* monoclinic Pb2HgSnTeSe3 in Pm, at 6 GPa: DFT (r2SCAN) maximum first-shell bond length around tellurium 3.106 Å, relative volume change -10.81 %
* monoclinic As2Te5 in C2/m, -1% biaxial strain in the (100) plane: r2SCAN+D3(BJ) maximum first-shell bond length around tellurium 2.986 Å
* monoclinic Zn4S2SeTe in Pm, -1.6% uniaxial strain along [100]: DFT (r2SCAN) maximum first-shell bond length around tellurium 2.604 Å, mean transverse normal strain 0.391 %